Computed values

formula & symmetry & functional & DOS at the Fermi level [per eV per atom] \\
\hline
Sr$_{2}$NiCu$_{3}$Sn$_{4}$ & P$\bar{4}$m2 & r2SCAN & 0.45 \\
Sc$_{2}$TiRh$_{3}$ & Cmmm & r2SCAN & 0.73 \\
monoclinic InMnNa2Se4 & P2/m & r2SCAN & 0.22 \\
MgIrPdSn & F$\bar{4}$3m & r2SCAN & 0.46 \\